Calculated properties

ScZn11 (Pm-3m); r2SCAN; crystallographic density Dx: 7.02 g/cc; decomposition energy (negative if stable): -1 meV per atom; E_coh: 1.85 eV/atom; electronic DOS g(EF): 0.22 per eV per atom
As1 Cd1 Sb1 (#33); HSE06; calculated energy gap: 1.09 eV
Sc3RuGa3Sn2 (P-62m); r2SCAN; absorptive part of the interband relative permittivity at 0.5 eV: 25; absorptive part of the interband relative permittivity at 0.75 eV: 24; absorptive part of the interband relative permittivity at 1 eV: 25; absorptive part of the interband relative permittivity at 1.25 eV: 22; absorptive part of the interband relative permittivity at 1.5 eV: 23; absorptive part of the interband relative permittivity at 2 eV: 18
Ba1 S6 Sr5 (#12); r²SCAN+rVV10; rate of change of the band gap with pressure: -37.3 meV/GPa; calculated dE_g/d ln V: 1.97 eV; calculated slope of the minimum direct gap vs. ln(V/V0): 2.17 eV; bulk modulus −V(∂P/∂V): 52.7 GPa
Al8 Ga2 Hf1 (#71); r2SCAN; number of 5d electrons per hafnium atom in filled states: 3.6; centre of gravity of the occupied Hf 5d states with respect to the Fermi energy: -2.32 eV; number of 4s electrons per gallium atom in filled states: 1.1; centre of gravity of the occupied Ga 4s states with respect to the Fermi energy: -5.97 eV; number of 4p electrons per gallium atom in filled states: 2.0; centre of gravity of the occupied Ga 4p states with respect to the Fermi energy: -3.80 eV
Co1 Nb1 Te2 (#64); r²SCAN+rVV10; number of 5p electrons per tellurium atom in filled states: 4.2; centre of gravity of the occupied Te 5p states with respect to the Fermi energy: -3.68 eV
RaRuO4 (I41/amd); HSE06; calculated energy gap: 2.29 eV
amorphous Al75Si25 oxide; r²SCAN+rVV10 (remark: a learned potential made the glass); dens.: 3.009 g/cc; Young modulus: 141 GPa; mean coordination of the cations: 4.47; average distance between bonded atoms: 1.774 Å; energy of formation: -3.13 eV/atom
(110)-oriented Cr1 Mo4 surface (#87), 4.9 Å thick layer; PET-OMat-S (machine-learned potential); surface energy per unit area: 3.02 J/m2
Mg2RuH6 (Fm-3m); r2SCAN (remark: has imaginary modes); electronic part of the relative permittivity (εel): 4.82; refraction index: 2.19; optical anisotropy Δn: 0.000; R (below Eg): 0.140; electronic polarizability: 9.63 Å³ per formula unit; max. polar LO freq.: 1841 1/cm
Ge1 La2 Ni1 O6 (#14); r²SCAN+U; elastic stiffness constant C11: 305 GPa; elastic stiffness constant C12: 121 GPa; elastic stiffness constant C13: 135 GPa; elastic stiffness constant C22: 258 GPa; elastic stiffness constant C23: 93.5 GPa; elastic stiffness constant C33: 267 GPa
TiTaMn4 (F-43m); r2SCAN; maximum integrated spin magnetization within an atomic sphere: 2.23 Bohr magnetons; E(best non-AM order) − E(best AM order): -17 meV per magnetic atom
O6 Ru1 Sc1 Y1 (#163); r2SCAN; Drude plasma frequency: 1.06 eV; root-mean-square Fermi velocity: 1.17 ×10⁵ m/s; interconnect figure of merit ρλ: 54.8 ×10⁻¹⁶ Ω m²; smallest intraband plasma frequency: 0.97 eV; ħω_p (max): 1.22 eV; ρ0λ along the best axis: 41.1 ×10⁻¹⁶ Ω m²
Ag1 Co5 S8 (#216); r2SCAN; Re εr at 633 nm wavelength: 9.6; imaginary part of the dielectric function at 633 nm: 13
Mg2 O3 V1 (#164); r²SCAN+U; calculated energy gap: 2.45 eV
Sc4IrPd3 (P4/mmm); r2SCAN; bulk resistivity times mean free path along the axis where the product is largest: 11.7 ×10⁻¹⁶ Ω m²; spin polarization P of the electric current: 4 %
As2 Cu1 Fe2 H2 O10 (#2); r²SCAN+U; splitting between the top valence band and the next same-spin band: 0.01 eV
Mn2 Si1 W1 (#225); r2SCAN; Re εr at 633 nm wavelength: 44; imaginary part of the dielectric function at 633 nm: 37
Ga2 In3 N5 (#119); HSE06; calculated Eg (direct): 1.155 eV
CdCON2H4Cl2 (#2), silicon substituting for nitrogen, Wyckoff position 2i (0.23, 0.84, 0.42); r²SCAN+rVV10 with HSE06 band edges; (+/−) defect level above the top of the valence band: 3.18 eV; (+/−) defect level below the bottom of the conduction band: 2.08 eV
BiMo2S2 (P21/m); r2SCAN; elastic stiffness constant C46: 7.5 GPa
orthorhombic BeSiN2 (Pna21); r2SCAN; calculated Eg (direct): 5.971 eV
Br3 K5 O2 Rb2 (#139); r²SCAN+rVV10; density of states effective mass for electrons: 0.41 mₑ; effective density of states at the conduction band edge at 300 K: 6.5e+18 cm⁻³; energy distance from the lowest conduction band to the next: 0.80 eV; hole effective mass mh*: 1.9 mₑ; hole DOS mass mdh: 5.2 mₑ; effective valence band density of states (300 K): 3e+20 cm⁻³
S4 Se2 Ta1 V2 (#156); r²SCAN+rVV10; Ta 5d PDOS at EF (states/eV/Ta atom): 0.77; V 3d PDOS at EF (states/eV/V atom): 0.26; Se 4p PDOS at EF (states/eV/Se atom): 0.16; S 3p PDOS at EF (states/eV/S atom): 0.018